HSE06 predicts that Al3NAs2 [I-4m2] has a calculated smallest valence-to-conduction band gap at the same k-point of 0.995 eV.
Experimentally, GeTe (amorphous) has an optical gap of 0.7 eV (298 K, Tauc extrapolation, optical absorption). HSE06 predicts that germanium telluride [R3m] has a calculated minimum direct energy gap of 1.85 eV and a calculated E<sub>g</sub> (with SOC) of 0.73 eV.
Boltzmann equation in PET-OMAD, on a structure that the potential relaxed and DFT didn't gives Y2Hf3N6 [C2/m] (temperature: 300) a proportion of lattice thermal conductivity due to interband phonon tunnelling at 300 K (Boltzmann transport, machine-learned interatomic potential) of 17.29 %, a 4-phonon scattering normalised by total scattering for heat-transporting modes at 300 K (phonon Boltzmann equation, MLFF) of 14.0 %, a Λ<sub>50</sub> at 300 K (phonon BTE, MLIP) of 3.4 nm, an aa component of the lattice thermal conductivity tensor at 300 K (phonon Boltzmann equation, ML interatomic potential) of 2.25 W m⁻¹ K⁻¹, a b-axis lattice thermal conductivity at 300 K (machine-learned interatomic potential, phonon BTE) of 2.37 W m⁻¹ K⁻¹ and a κ<sub>L</sub> along c at 300 K (MLIP-BTE) of 2.80 W m⁻¹ K⁻¹.
HSE06 predicts that a defect pair of lanthanum substituting for zirconium and magnesium substituting for hafnium (La<sub>Zr</sub>–Mg<sub>Hf</sub>) in ordered Hf<sub>0.5</sub>Zr<sub>0.5</sub>O<sub>2</sub> [Pc] (ordered arrangement of the alloy atoms) has a metastable (2-/3-) triple acceptor level above the valence band of 1.39 eV and a metastable (2-/3-) triple acceptor level below the conduction band of 4.19 eV.
r²SCAN+rVV10 predicts that Hf3Ta2C4 [P-3m1] (partner: Cu(111)) has an interfacial adhesion work W<sub>adh</sub> with Cu(111) at the r²SCAN+rVV10 level of 2.71 J m⁻².
r²SCAN with HSE06 band edges gives antisite sulfur on the indium sublattice (S<sub>In</sub>) in AuInS [P2<sub>1</sub>/c] a zero-phonon line for hole capture in charge state 0 of 0.70 eV, a d<sub>FC</sub> (hole capture, initial charge state 0) of 0.39 eV, a mean phonon energy E<sub>ph</sub> for capture of a hole by the 0 charge state of 8 meV, a HR factor S, lower limit (h⁺ capture, charge state 0) of 46.8 and a crossing-point barrier for nonradiative multiphonon hole capture by the center in charge state 0 of 0.06 eV.
r2SCAN gives Ir<sub>2</sub>Al<sub>3</sub> [Immm] a spin polarization P of the electric current (P < 0 for minority spin) of 0.00 %, a smallest unscreened plasma frequency for any polarisation direction of 2.78 eV, a ħω_p (largest principal component) of 7.06 eV, a bulk resistivity times mean free path, ρ<sub>0λ</sub> of 17.0 10⁻¹⁶ Ω m², a resistivity × electron MFP, best axis of 8.4 10⁻¹⁶ Ω m² and a ρ × λ (worst-case axis) of 39.5 10⁻¹⁶ Ω m².
r2SCAN predicts that EuCu2Ge2 [I4/mmm] has a total magnetic moment per atom of 0.0 Bohr magnetons per atom.